Computed values

Crystal; Symmetry; Case; Method; Remark; Result
Cu2Al2Se3S; C2; substitutional Mg on the Al site, in the growth that favours it most; r2SCAN with HSE06 band edges; -; formation energy with Fermi level in mid gap -0.07 eV
Li4NbO4; I4/m; -; r2SCAN; -; "absorption of a small sphere in water (400 to 700 nm) 33 μm²/μm³; absorption of a small sphere in water (700 to 1350 nm) 0.76 μm²/μm³"
Y2HfP3; P-3m1; -; r2SCAN; -; "shear modulus 75.8 GPa; Young's modulus 185 GPa; Poisson ratio 0.22; density 5.94 g/cm³; hydrostatic bulk modulus 109 GPa; universal anisotropy index 0.54"
Ca12Bi4PN3; Im-3m; -; r2SCAN and r2SCAN+rVV10; -; highest polar longitudinal frequency 491 cm-1
MgCdSi2P4; I-4; -; HSE06; -; "calculated least direct gap 2.11 eV; calculated band gap with spin-orbit coupling 2.11 eV"
Ti3NbC2N2; Pm; neutral Ti vacancy (site 2 of 4), 32-atom cell; HSE06; -; density of states within about 0.4 eV of the Fermi level 0.229 states/eV per atom
CaYMg14; P4/mmm; -; r2SCAN; -; "permittivity at 633 nm (ε1) -22; permittivity at 633 nm (ε2) 14"
Zr2NbB6; P6/mmm; -; r2SCAN; -; "reflectance (450 nm) 48 %; reflectance (550 nm) 47 %; reflectance (633 nm) 48 %; reflectance (650 nm) 47 %"
Cs2LiInAs2; Ibam; -; r2SCAN+rVV10; -; "field gradient Vzz (As) -13.0 ×10²¹ V/m²; field gradient's asymmetry (As) 0.13; quadrupole coupling size (As) 98.0 MHz; highest NQR line (As) 49.1 MHz"
NaCo(CO3)(SO4); P1; -; r2SCAN+U shifted to the HSE06 gap; -; "calculated onset above band gap 0.36 eV; onset of direct absorption at 10 per μm 2.68 eV; direct absorption at 589 nm 0.11 per μm; efficiency of an ideal solar cell 0.5 μm thick by direct absorption 12.5 %"
RbV3O8; P2_1/m; -; r2SCAN; -; elastic constant (C46) 1.6 GPa
Ca5As4P4; C2/m; at 300 K; r2SCAN; -; "cubic forces at classical thermal displacements percent of harmonic 18; four phonon percent of heat carrying phonons scattering 14; tunnelling percent of conductivity 7"
Hf2ZrPt4Sb4; I-42m; -; r2SCAN; signs depend on the cell's orientation; "Pockels coefficient (r41) 2.15 pm/V; Pockels coefficient (r63) 2.08 pm/V"
FeRu; R-3m; -; r2SCAN; -; energy of formation 0.15 eV/atom
P63/mmc SrIn2P2(0001) on P21 HfZrO4(001) [ferroelectric hafnia (100)]; -; -; r2SCAN+rVV10; -; "work of separation 1.01 J/m²; shortest distance across 2.19 Å; interface dipole -0.31 eV"
InGa3N4; P3m1; substitutional Mg on the Ga site, site 1b at 1/3 2/3 0.26; HSE06; -; "transition level above valence band (0/-1) 0.13 eV; transition level below conduction band (0/-1) 1.73 eV"